DFT results

* Y3C (#71): optB86b-vdW barrier height for layer gliding 13.96 meV/Å², barrier height for layer gliding (at the higher-barrier gap where there are two) 13.96 meV/Å²